First-principles data

CuGaTeS in Cc
functional: HSE
calculated band gap Eg: 1.69 eV

Mg2Ag2Al in C2/c
functional: r²SCAN
shear modulus G: 31.9 GPa
Young's modulus E: 81.4 GPa
Poisson ratio: 0.28
mass density: 5.38 g/cc
bulk modulus −V(∂P/∂V): 53.7 GPa
Ranganathan–Ostoja-Starzewski anisotropy index: 1.5

Mg2AsH in R-3m
functional: DFT-LDA
atomic volume: 15.0 A^3/atom

Fe4B6O13 in I-42m, temperature: 300
functional: r2SCAN+U
four-phonon contribution to the total scattering rate of heat-carrying phonons at 300 K (BTE, r2SCAN+U): 7.9 %
phonon mean free path at 50% cumulative lattice thermal conductivity at 300 K (BTE, r2SCAN+U): 8.4 nm

YRh2Ga in P4/mmm
functional: r²SCAN
ε2 at 3 eV excluding the intraband (Drude) term: 11
ε2 at 5 eV excluding the intraband (Drude) term: 13

MnBPO4(OH)2 in P3221
functional: r2SCAN+U
effective mass of conduction electrons within the a–b plane: 0.56 m_e
effective mass of electrons along the crystallographic c axis: 0.57 m_e

Al2B5N6P in R3m, under biaxial strain of -1.5% in the (0001) plane
functional: GGA-PBEsol
minimum optical phonon frequency ω_min at the Γ point (imaginary modes negative): 103.8 cm⁻¹

MnFe3Al2 in Cmmm
functional: r²SCAN
magnetization M: 1.71 μ_B/atom